DFT results

Within DFT (r2SCAN), Ni3MnLa2P4 [P-4m2] is found to have a volume of 16 Å^3/atom.

V2Cu4RbCsS8 [Pm] was studied in LC-ωPBE, where its volume equals 24 Å^3/atom.

Mn6CoAl [P4/mmm] was studied in DFT-LDA (remark: doubtful), where its magnetic moment per atom equals 0.5 μB/atom.

C on O's site next to Ti on In's site in bixbyite In2O3 [Ia-3] was studied in PBE0, where its (+2/+1) double donor level above the valence band equals 2.79 eV.

Within r²SCAN+rVV10, NiPSe3 [C2/m] is found to have an rms atomic displacement of nickel per Cartesian direction at 298 K of 0.102 Å, an rms atomic displacement of phosphorus per Cartesian direction at 298 K of 0.090 Å and an rms atomic displacement of selenium per Cartesian direction at 298 K of 0.098 Å.

NpCa2O4 [Pbam] was studied in r²SCAN shifted to the HSE06 gap, where its real part of the refractive index for E ∥ a at 589 nm equals 1.92, its b-axis refractive index at 589 nm equals 1.94 and its RI at 589 nm (along c) equals 1.97.

C3H3BrN2O3 [P2_1/m] (+0.5% biaxial strain in the (001) plane) was studied in r²SCAN+rVV10, where its volume equals 12 Å^3/atom.

Within r²SCAN+U, Li4FeRuO6 [C2] is found to have a distance to the convex hull of 1 meV atom⁻¹ and a density of 4.35 g/cm³.

Within DFT (r2SCAN), LaRh6Sb4 [P-6m2] is found to have an incompressibility of 163 GPa.

CaAg2Ga5 [Immm] was studied in DFT (r2SCAN), where its theoretical band gap E_g equals 0.0 eV.

Cu on the Zn site (Cu_Zn) in ZnCN2 [I-42d] was studied in r²SCAN with HSE06 band edges, where its (+1/0) donor level above the valence band equals 0.58 eV, its (+1/0) donor level below the conduction band equals 4.32 eV, its (0/-1) acceptor level above the valence band equals 2.21 eV and its (0/-1) acceptor level below the conduction band equals 2.68 eV.

Within DFT (r2SCAN), AuGe13Si17P [P1] is found to have an occupation n_5d per Au atom of 9.5, an E_F-referenced center of mass of the occupied Au 5d partial DOS of -5.42 eV, an occupation n_4s per Ge atom of 1.3, an E_F-referenced center of mass of the occupied Ge 4s partial DOS of -9.48 eV, an occupation n_4p per Ge atom of 2.7 and an E_F-referenced center of mass of the occupied Ge 4p partial DOS of -3.91 eV.

Within hybrid DFT (HSE06), cubic GaSb is found to have a theoretical smallest direct gap of 0.771 eV. Measurements on it find a band gap of 0.72 eV (sphalerite, at Γ).

Within DFT (r2SCAN), Fe7Ir [P4/mmm] is found to have an unscreened plasma frequency of 5.11 eV, an rms electron group velocity at E_F of 4.33 ×10⁵ m/s, a resistivity–mean free path product (ρλ) of 10.5 ×10⁻¹⁶ Ω m², an ω_p,min of 5.04 eV, a maximum plasma energy ħω_p of 5.26 eV and a resistivity × MFP along the best axis of 10.3 ×10⁻¹⁶ Ω m².

Within hybrid DFT (HSE06), NpFeSr2O6 [P2_1/c] is found to have a theoretical smallest direct gap of 2.29 eV.

Ga3Y [R-3m] was studied in DFT (r2SCAN), where its ρλ product along the least favorable axis equals 28.1 ×10⁻¹⁶ Ω m².

Ga2CdBr6 [C2/c] was studied in r²SCAN+rVV10, where its volume equals 30 Å^3/atom.

Within hybrid DFT (HSE06), C6H4ClIO [P2_1/c] is found to have a theoretical band gap E_g of 4.3 eV.

Y4AlTeSe2 [P2/m] was studied in r²SCAN+rVV10, where its average interband ε₂ between 800 and 2500 nm equals 20.

Zn substituting for Fe in Mg2Fe3P [R-3m] (1 in 12) was studied in r²SCAN+rVV10 (remark: not the ground state), where its substitution energy equals -0.1 eV.

Ge vacancy in stannite Ag2CdGeSe4 [I-42m] (in the growth that favours it most) was studied in r²SCAN+rVV10 with HSE06 band edges, where its defect formation energy with E_F halfway between the VBM and CBM equals 2.37 eV.

Within DFT (r2SCAN), rutile NbO2 is found to have an elastic modulus of 268 GPa.

Cr3CsS3 [P6_3/m] was studied in DFT (r2SCAN), where its volume equals 24 Å^3/atom.

Within DFT (r2SCAN), NiGe on AlGaSb2(110) is found to have an interfacial energy of 0.69 J/m^2.